First-principles data

A substitutional Ti impurity at the Zn site in ZnInGaO₄ (zinc indium gallium oxide) (R3m) was studied in DD-RSH-CAM (remark: further charges may be stable), where its emission width at 300 K (hole capture at charge +1) equals 0.81 eV.
Within r2SCAN with HSE06 band edges, Sc vacancy in LiScO2 (I41/amd) (remark: further charges may be stable) is found to have an emission width at 300 K (electron capture at charge -2) of 0.75 eV.
The O self-interstitial in β-Mg₂P₂O₇ was studied in r2SCAN with HSE06 band edges, where its emission width at 300 K (electron capture at charge -1) equals 1.03 eV.
A substitutional N impurity at the O site in ZnZrNb₂O₈ (zinc zirconium niobium oxide) (P2) (Wyckoff position 2e at (0.28, 0.8, 0.81)) was studied in r2SCAN with HSE06 band edges (remark: further charges may be stable), where its emission width at 300 K (electron capture at charge 0) equals 0.68 eV.
A substitutional Zn impurity at the Ga site in α-GaF₃ was studied in r2SCAN with HSE06 band edges (remark: further charges may be stable), where its emission width at 300 K (electron capture at charge 0) equals 0.82 eV.
A vacant O site in ZnAl₂O₄ spinel (Fd3̄m) was studied in DD-RSH-CAM (remark: further charges may be stable), where its emission width at 300 K (hole capture at charge +1) equals 0.81 eV.
A substitutional Pb impurity at the Bi site in alpha-Bi₂O₃ (Wyckoff position 4e at (0.02, 0.18, 0.36)) was studied in r2SCAN with HSE06 band edges, where its emission width at 300 K (electron capture at charge 0) equals 0.54 eV.
The Te self-interstitial in zincospiroffite (Zn₂Te₃O₈) was studied in r2SCAN with HSE06 band edges (remark: further charges may be stable), where its emission width at 300 K (electron capture at charge +2) equals 0.70 eV.
Within r2SCAN with HSE06 band edges, Zr on La's site in La2MgGeO6 (R-3) is found to have an emission width at 300 K (hole capture at charge 0) of 0.66 eV.
Within HSE, Si on N's site in alpha-Si3N4 (P31c) (site 2a at 0 0 0.29) (remark: further charges may be stable) is found to have an emission width at 300 K (hole capture at charge -1) of 0.64 eV.
Within r2SCAN with HSE06 band edges, a vacant Cl site in PbFCl-type SrClF is found to have an emission width at 300 K (hole capture at charge 0) of 0.59 eV.
A substitutional vanadium impurity at the Sc site in ScGa₃N₄ (scandium gallium nitride) (Cm) was studied in r2SCAN with HSE06 band edges (remark: further charges may be stable), where its emission width at 300 K (hole capture at charge +1) equals 0.53 eV.
A substitutional F impurity at the O site in MgTi₂O₂(PO₄)₂ (P2₁/c) (Wyckoff position 4e at (0.23, 0.16, 1.0)) was studied in r2SCAN with HSE06 band edges (remark: further charges may be stable; Its formation energy is below zero at every Fermi level, so either the crystal takes up this defect in bulk, or a competing phase that would limit it isn't listed), where its emission width at 300 K (hole capture at charge 0) equals 0.75 eV.
Within r2SCAN with HSE06 band edges, a vacant O site in Lu₂O₃ (lutetium oxide) (Ia3̄) is found to have an emission width at 300 K (hole capture at charge +1) of 0.61 eV.